Computed values

r2SCAN+U gives Bi2ZnFeO6 (space group P4mm) a magnetic moment per formula unit of 0.00 μB.

r²SCAN gives intermetallic CuGaAl (space group P4mm) a magnetic moment per formula unit of 0.00 μB.